According to DFT-r2SCAN, orthorhombic EuY<sub>2</sub>TaO<sub>7</sub> (space group Cmcm, #63) has a Eu atomic magnetic moment μ(Eu) of 6.02 μ_B.

At the DFT-r2SCAN level, rhombohedral Y<sub>2</sub>MnRu<sub>3</sub> (space group R-3m, #166) shows an Y atomic magnetic moment μ(Y) of -0.05 μ_B, a Mn atomic magnetic moment μ(Mn) of 3.59 μ_B and a Ru atomic magnetic moment μ(Ru) of -0.35 μ_B.